{"formula": "C8H16CdCl4N6", "sg": "P-1", "xc": "r²SCAN+rVV10", "conduction-band effective mass [m_e]": 39.00}
{"formula": "NiSc7Cl12 (nickel scandium chloride)", "sg": "R-3", "xc": "DFT-r2SCAN", "conduction-band effective mass [m_e]": 2.30}
{"formula": "cyclododecasulfur (S)", "case": "+1.5% biaxial strain in the (001) plane", "xc": "rev-vdW-DF2", "remark": "doubtful: the result may have an error that comes from the set-up or the analysis", "conduction-band effective mass [m_e]": 0.75}
{"formula": "Bi(NO3)3", "sg": "P2_1/c", "xc": "r²SCAN+rVV10", "conduction-band effective mass [m_e]": 6.50}
{"formula": "CsAlTe2 (cesium aluminum telluride)", "sg": "I4/mcm", "xc": "SG4", "remark": "doubtful", "conduction-band effective mass [m_e]": 0.38}
{"formula": "ordered Ba0.5Ca0.5SnO3", "sg": "Pmc2_1", "xc": "DFT-r2SCAN", "conduction-band effective mass [m_e]": 0.37}
{"formula": "Cd2HgZnS4", "sg": "Pm", "case": "+3% biaxial strain in the (001) plane, other dimensions held", "xc": "DFT-r2SCAN", "conduction-band effective mass [m_e]": 0.12}
{"formula": "Ti(SO3)2", "sg": "P2_1/c", "xc": "r²SCAN+U", "conduction-band effective mass [m_e]": 2.50}
{"formula": "olivine MgFeSiO4", "xc": "r²SCAN+U", "conduction-band effective mass [m_e]": 0.55}
{"formula": "MgCd3Zn2S6 (magnesium cadmium zinc sulfide)", "sg": "Cm", "xc": "DFT-PBEsol", "conduction-band effective mass [m_e]": 0.16}
{"formula": "Cs2NaNdF6", "sg": "Fm-3m", "xc": "DFT-r2SCAN", "conduction-band effective mass [m_e]": 0.47}
{"formula": "BeAg2GeSe4", "sg": "I-42m", "xc": "r²SCAN+rVV10", "remark": "doubtful: the gap is so narrow that the bands may be inverted", "conduction-band effective mass [m_e]": 0.08}
{"formula": "CaSi (calcium silicide)", "sg": "P2_12_12_1", "xc": "DFT-r2SCAN", "conduction-band effective mass [m_e]": 0.92}
{"formula": "C6H6CdN10O2S", "sg": "P-1", "xc": "r²SCAN+rVV10", "conduction-band effective mass [m_e]": 7.20}
{"formula": "Mg3Ga2O6 (magnesium gallium oxide)", "sg": "R3m", "xc": "HSEsol", "conduction-band effective mass [m_e]": 0.31}
{"formula": "beta-MnB4O7", "xc": "r²SCAN+U", "conduction-band effective mass [m_e]": 45.00}
{"formula": "alpha-Bi2O3", "sg": "P2_1/c", "case": "+2% uniaxial strain along [100], other dimensions held", "xc": "DFT-PBEsol", "conduction-band effective mass [m_e]": 0.79}
{"formula": "Tl3Bi2NpSe6 (thallium bismuth neptunium selenide)", "sg": "C2/m", "xc": "r²SCAN+rVV10", "conduction-band effective mass [m_e]": 0.25}
{"formula": "Rb2BaO2 (rubidium barium oxide)", "sg": "P2_1/c", "xc": "r²SCAN+rVV10", "conduction-band effective mass [m_e]": 0.44}
{"formula": "ScSbO4", "sg": "I4_1md", "xc": "DFT-r2SCAN", "conduction-band effective mass [m_e]": 0.38}
{"formula": "Rb2LiTlTe2 (rubidium lithium thallium telluride)", "sg": "Ibam", "xc": "r²SCAN+rVV10", "conduction-band effective mass [m_e]": 1.20}
{"formula": "Sr2Ca2Mn3TiO12", "sg": "Pm", "xc": "r²SCAN+U", "conduction-band effective mass [m_e]": 0.56}
{"formula": "Cs3Ru2Cl9 (cesium ruthenium chloride)", "sg": "P6_3/mmc", "xc": "r²SCAN+rVV10", "conduction-band effective mass [m_e]": 44.00}
{"formula": "Zr2PdS6", "sg": "P-1", "xc": "MS-B86bl", "conduction-band effective mass [m_e]": 0.41}